Within MACE-MPA-0 (machine-learned potential), SnTiSrBaO₆ (No. 47) is found to have a volume of the unit cell of 134.2 Å³ and a number of atoms in the cell of 10.
ZnMgO₂ (No. 12) was studied in SevenNet-0 (machine-learned potential), where its volume of the unit cell equals 158.4 Å³ and its number of formula units Z equals 4.
CdPb₃SSe₃ (No. 8) was studied in HSE06, where its volume of the unit cell (Z = 2) equals 433.2 Å³ and its volume per atom equals 27.07 Å³.
Within r2SCAN, IrO₂ (No. 136) is found to have a volume of the unit cell (Z = 2) of 64.55 Å³ and a volume per atom of 10.76 Å³.
CaRh2Zn3 (P6/mmm) was studied in PBEsol, where its volume of the unit cell equals 99.36 Å³ and its number of formula units Z equals 1.
Within PET-OMAD-S (machine-learned potential), HfSnGe₂ (No. 160) is found to have a volume of the unit cell (hexagonal axes) of 535.6 Å³ and a number of formula units Z of 6.
Within PBEsol, wurtzite MgS (P63mc) is found to have a volume of the unit cell of 90.04 Å³, a number of atoms in the cell of 4 and a volume per atom of 22.51 Å³.
Sn₃Hf₅ (No. 193) was studied in r2SCAN+rVV10, where its volume of the unit cell (16 atoms) equals 345.4 Å³.
Y5GaTe4 (R-3m) was studied in r2SCAN+rVV10, where its volume of the unit cell (hexagonal axes) equals 858.6 Å³ and its number of atoms in the cell equals 30.
Within PBE, Nb₂FeO₆ (No. 136) is found to have a volume of the unit cell of 211.1 Å³ and a number of atoms in the cell of 18.
Within SevenNet-0 (machine-learned potential), Zr₃HfO₈ (No. 121) is found to have a volume of the unit cell of 279.2 Å³ and a number of formula units Z of 2.
Within PBEsol, AuCuAgI₂Br₂ (No. 40) is found to have a volume of the unit cell (Z = 4) of 833.5 Å³.
Y₄CaBaO₈ (No. 216) was studied in LDA, where its volume of the unit cell equals 901.6 Å³ and its number of formula units Z equals 4.
AlNb₉Ti₃Sb₃ (No. 146) was studied in r2SCAN+rVV10, where its volume of the unit cell (hexagonal axes) equals 858.2 Å³ and its number of atoms in the cell equals 48.
Al₂FeMn₄O (No. 164) was studied in SevenNet-l3i5 (machine-learned potential) (remark: doubtful: it relaxed to a cell whose proportions differ from the given one's by over 8%), where its volume of the unit cell equals 105.6 Å³, its number of formula units Z equals 1 and its volume per atom equals 13.20 Å³.
ScBN₂ (No. 160) was studied in PBE, where its volume of the unit cell (hexagonal axes) equals 121.5 Å³ and its number of atoms in the cell equals 12.